| Compound | Symmetry | System | Functional | Remark | Result |
|---|---|---|---|---|---|
| Mg2NF | I41/amd | Mg-site vacancy (V_{Mg}), optimal growth conditions for forming the defect | r2SCAN with HSE06 band edges | - | formation energy in the +4 charge state with the Fermi level at the valence band maximum 3.81 eV; formation energy in the +1 charge state with the Fermi level at the valence band maximum 4.63 eV; formation energy in the -1 charge state with the Fermi level at the valence band maximum 5.42 eV; formation energy in the -2 charge state with the Fermi level at the valence band maximum 7.32 eV |
| FeAsS | P21/c | As vacancy, in the growth that favours it most | r2SCAN with HSE06 band edges | further charges may be stable | formation energy in the +1 charge state with the Fermi level at the valence band maximum 2.03 eV; formation energy in the 0 charge state with the Fermi level at the valence band maximum 2.47 eV; formation energy in the -1 charge state with the Fermi level at the valence band maximum 3.20 eV; formation energy in the -3 charge state with the Fermi level at the valence band maximum 5.79 eV |
| silver tetrachloroaurate | C2/c | Ag-site vacancy (V_{Ag}), at the chemical potentials of the host's decomposition phases | r2SCAN+rVV10 with HSE06 band edges | further charges may be stable | formation energy in the 0 charge state with the Fermi level at the valence band maximum 0.81 eV; formation energy in the -1 charge state with the Fermi level at the valence band maximum 1.67 eV |
| CuAlSnSe4 | I-4 | Ga on Sn's site, in the growth that favours it most | r2SCAN+rVV10 with HSE06 band edges | - | formation energy in the 0 charge state with the Fermi level at the valence band maximum 0.78 eV; formation energy in the -1 charge state with the Fermi level at the valence band maximum 0.85 eV |
| sperrylite (platinum diarsenide) | - | substitutional C on the As site (C_{As}), optimal growth conditions for forming the defect | r2SCAN with HSE06 band edges | - | formation energy in the 0 charge state with the Fermi level at the valence band maximum 3.70 eV; formation energy in the -1 charge state with the Fermi level at the valence band maximum 3.71 eV |
| α-trisilicon tetranitride | - | substitutional Ga on the Si site (Ga_{Si}), 6c site (0.09, 0.83, 0.29), most favorable growth conditions for this defect | r2SCAN with HSE06 band edges | further charges may be stable | formation energy in the +1 charge state with the Fermi level at the valence band maximum 2.89 eV; formation energy in the 0 charge state with the Fermi level at the valence band maximum 2.38 eV; formation energy in the -1 charge state with the Fermi level at the valence band maximum 3.52 eV |
| CaZr2F10 | C2/c | F-site vacancy (V_{F}), Wyckoff 4e, fractional coordinates (0, 0.32, 0.25), defect formation energy minimized over allowed chemical potentials | r2SCAN with HSE06 band edges | - | formation energy in the +1 charge state with the Fermi level at the valence band maximum -5.25 eV; formation energy in the 0 charge state with the Fermi level at the valence band maximum 1.51 eV; formation energy in the -1 charge state with the Fermi level at the valence band maximum 9.45 eV |
| La4SiO8 | Pnma | substitutional As on the Si site (As_{Si}), optimal growth conditions for forming the defect | r2SCAN with HSE06 band edges | - | formation energy in the +1 charge state with the Fermi level at the valence band maximum -2.44 eV; formation energy in the 0 charge state with the Fermi level at the valence band maximum 1.25 eV; formation energy in the -1 charge state with the Fermi level at the valence band maximum 3.78 eV; formation energy in the -2 charge state with the Fermi level at the valence band maximum 8.50 eV; formation energy in the -3 charge state with the Fermi level at the valence band maximum 12.34 eV |
| MgZnS2 | Pmc21 | Nd on Zn's site, in the growth that favours it most | r2SCAN with HSE06 band edges | further charges may be stable | formation energy in the +1 charge state with the Fermi level at the valence band maximum -0.95 eV; formation energy in the 0 charge state with the Fermi level at the valence band maximum 2.46 eV; formation energy in the -1 charge state with the Fermi level at the valence band maximum 6.47 eV; formation energy in the -2 charge state with the Fermi level at the valence band maximum 10.88 eV |
| clinopyroxene CaZnGe2O6 | C2/c | interstitial H, in the growth that favours it most | r2SCAN with HSE06 band edges | - | formation energy in the +1 charge state with the Fermi level at the valence band maximum -1.98 eV; formation energy in the -1 charge state with the Fermi level at the valence band maximum 5.76 eV |
| delafossite silver indium oxide | R-3m | O-site vacancy (V_{O}), at the chemical potentials of the host's decomposition phases | r2SCAN with HSE06 band edges | further charges may be stable | formation energy in the 0 charge state with the Fermi level at the valence band maximum 2.81 eV |
| Be2GeSiP4 | I-4 | Sb on Ge's site, in the growth that favours it most | r2SCAN with HSE06 band edges | - | formation energy in the +1 charge state with the Fermi level at the valence band maximum 0.35 eV; formation energy in the 0 charge state with the Fermi level at the valence band maximum 1.86 eV |
| tungstia | P-421m | Li at an interstitial site (Li_{i}), optimal growth conditions for forming the defect | r2SCAN with HSE06 band edges | The perfect crystal gains by a distortion that a defect or a carrier set off in another calculation, so it is probably unstable at 0 K, and these numbers are for the undistorted form | formation energy in the +1 charge state with the Fermi level at the valence band maximum -2.29 eV; formation energy in the 0 charge state with the Fermi level at the valence band maximum 0.17 eV |
| bismuth scandium oxide | R3c | substitutional Fe on the Sc site (Fe_{Sc}), optimal growth conditions for forming the defect | r2SCAN with HSE06 band edges | further charges may be stable | formation energy in the +2 charge state with the Fermi level at the valence band maximum -2.01 eV; formation energy in the -1 charge state with the Fermi level at the valence band maximum 3.25 eV; formation energy in the -2 charge state with the Fermi level at the valence band maximum 7.39 eV; formation energy in the -3 charge state with the Fermi level at the valence band maximum 10.86 eV |
| MgZn7O8 | P3m1 | Li on Mg's site, in the growth that favours it most | r2SCAN with HSE06 band edges | further charges may be stable | formation energy in the +1 charge state with the Fermi level at the valence band maximum 2.03 eV; formation energy in the 0 charge state with the Fermi level at the valence band maximum 1.49 eV; formation energy in the -1 charge state with the Fermi level at the valence band maximum 2.07 eV |
| Ba6Te3SeS2 | C2/m | substitutional N on the Te site (N_{Te}), Wyckoff position 4g (0, 0.34, 0), chemical potential limit giving the lowest defect formation energy | r2SCAN+rVV10 with HSE06 band edges | - | formation energy in the +1 charge state with the Fermi level at the valence band maximum 1.70 eV; formation energy in the 0 charge state with the Fermi level at the valence band maximum 2.24 eV; formation energy in the -1 charge state with the Fermi level at the valence band maximum 3.57 eV |
| Sr4SbAsO | I4mm | Sb on the As site (Sb_{As}), optimal growth conditions for forming the defect | r2SCAN+rVV10 with HSE06 band edges | - | formation energy in the 0 charge state with the Fermi level at the valence band maximum 0.09 eV |
| neodymium oxide chloride | P4/nmm | interstitial O (O_{i}), optimal growth conditions for forming the defect | r2SCAN with HSE06 band edges | - | formation energy in the +2 charge state with the Fermi level at the valence band maximum 1.24 eV; formation energy in the +1 charge state with the Fermi level at the valence band maximum 2.66 eV; formation energy in the 0 charge state with the Fermi level at the valence band maximum 2.63 eV; formation energy in the -1 charge state with the Fermi level at the valence band maximum 5.80 eV; formation energy in the -2 charge state with the Fermi level at the valence band maximum 9.18 eV |
| Cs5Nb2S4Cl9 | Immm | S vacancy, in the growth that favours it most | r2SCAN+rVV10 with HSE06 band edges | - | formation energy in the 0 charge state with the Fermi level at the valence band maximum 0.19 eV; formation energy in the -1 charge state with the Fermi level at the valence band maximum 2.38 eV |
| Ba2Sn3O8 | C2/m | substitutional Al on the Sn site (Al_{Sn}), under growth conditions most conducive to the defect, on the 2a site at (0, 0, 0) | r2SCAN with HSE06 band edges | - | formation energy in the -1 charge state with the Fermi level at the valence band maximum 3.39 eV |
| Ga5P3Se3 | Pmm2 | substitutional N on the Se site (N_{Se}), Wyckoff site 2h, x = 0.5, y = 0.34, z = 0.73, growth conditions giving the lowest defect formation energy | r2SCAN with HSE06 band edges | further charges may be stable | formation energy in the +1 charge state with the Fermi level at the valence band maximum 2.04 eV; formation energy in the 0 charge state with the Fermi level at the valence band maximum 1.93 eV; formation energy in the -1 charge state with the Fermi level at the valence band maximum 2.42 eV |
| Na14Mg2Te9 | P-3 | Mg-site vacancy (V_{Mg}), optimal growth conditions for forming the defect | r2SCAN+rVV10 with HSE06 band edges | further charges may be stable | formation energy in the +3 charge state with the Fermi level at the valence band maximum 1.35 eV; formation energy in the +2 charge state with the Fermi level at the valence band maximum 1.04 eV; formation energy in the +1 charge state with the Fermi level at the valence band maximum 1.82 eV; formation energy in the 0 charge state with the Fermi level at the valence band maximum 2.34 eV; formation energy in the -1 charge state with the Fermi level at the valence band maximum 2.92 eV; formation energy in the -2 charge state with the Fermi level at the valence band maximum 4.79 eV |
| PZT 25/75 | I4mm | substitutional Bi on the Pb site (Bi_{Pb}), optimal growth conditions for forming the defect | r2SCAN with HSE06 band edges | further charges may be stable | formation energy in the +1 charge state with the Fermi level at the valence band maximum -1.73 eV |
| Ba2P2TeO9 | P-1 | Te on Ba's site, site 2i at 0.37 0.81 0.42, in the growth that favours it most | r2SCAN with HSE06 band edges | - | formation energy in the +2 charge state with the Fermi level at the valence band maximum -3.55 eV; formation energy in the +1 charge state with the Fermi level at the valence band maximum -1.00 eV; formation energy in the 0 charge state with the Fermi level at the valence band maximum 1.62 eV; formation energy in the -1 charge state with the Fermi level at the valence band maximum 5.21 eV; formation energy in the -2 charge state with the Fermi level at the valence band maximum 9.46 eV |